Simulation summary

Formula, Symmetry, Case, Functional, Mean isomer shift against Ru metal [mm/s]
Ce2Ru2In3, No. 62, Mössbauer hyperfine parameters of 99Ru, r2SCAN meta-GGA, -0.55
Ti9Co2Ru18B8, No. 127, Mössbauer hyperfine parameters of 99Ru, r2SCAN meta-GGA, -0.12
Ru4IrGa5, No. 123, Mössbauer hyperfine parameters of 99Ru, r2SCAN meta-GGA, -0.59
MnRu3Al2, No. 65, Mössbauer hyperfine parameters of 99Ru, r2SCAN meta-GGA, -0.29
Ta6CoRu5, No. 12, Mössbauer hyperfine parameters of 99Ru, r2SCAN meta-GGA, 0.04